First-principles data

crystal; space group; theory; result
Cs2Hg3S4; Ibam; AM05; "cell volume V (Z = 4) 1077 Å³; volume per atom 29.92 Å³"
anti-K2NiF4-type Ba4As2O; -; SevenNet-l3i5 (machine-learned potential); "volume of the unit cell 476.0 Å³; number of formula units Z 2"
Hf3Ta2Se10; C2/m; r2SCAN+D3(BJ); "cell volume 713.8 Å³; number of formula units Z 2; volume per atom 23.79 Å³"
NbNi2Ga; P4/mmm; SCAN; cell volume (4 atoms) 51.28 Å³
BeCdSi2As4; I-4; BLYP; "conventional cell volume (16 atoms) 368.8 Å³; volume per atom 23.05 Å³"
Ba2Sc2P2O; I4/mmm; r2SCAN+rVV10; conventional cell volume (Z = 2) 374.2 Å³
CaCo2Ga; Pmma; DFT-r2SCAN; "unit-cell volume 136.0 Å³; number of formula units Z 2"
Ca4Se3; R-3m; DFT-PBEsol; "cell volume (hexagonal axes) 589.3 Å³; number of atoms in the cell 21"
Zr3NbN4; Pm-3m; DFT-r2SCAN; "cell volume 93.76 Å³; number of formula units Z 1"
titanium monoaluminide (TiAl); P4/nmm; r2SCAN+rVV10; "conventional cell volume 64.81 Å³; number of atoms in the cell 4; volume per atom 16.20 Å³"
MoRhSi2; P21; DFT-r2SCAN; "unit-cell volume 109.8 Å³; number of atoms in the cell 8"
Mg2Hf2GeO8; C2; MACE-MPA-0+D3(BJ) (machine-learned potential); "cell volume (26 atoms) 309.8 Å³; volume per atom 11.92 Å³"
TiPtSi; P-62m; PET-OMat-S (machine-learned potential); "unit cell volume 135.4 Å³; number of formula units Z 3"
NiPt3Si4Ge4; P4/mmm; DFT-PBEsol; "volume of the conventional unit cell 195.0 Å³; number of formula units Z 1"
Fr3PuF7; Cm; DFT-r2SCAN; unit cell volume (22 atoms) 543.8 Å³
K2PtC2; P-3m1; DFT-PBEsol; conventional cell volume (5 atoms) 117.2 Å³